First-principles data

crystal	space group	functional	result
rhombohedral Zn2SiO4 (11-20)/tetragonal GeO2 (100) junction	-	r²SCAN+rVV10	work of separation 1.04 J/m²; shortest distance across 1.81 Å; interface dipole -0.02 eV
HfAu2	I4/mmm, #139	OFR2	magnetic moment 0.00 μB per atom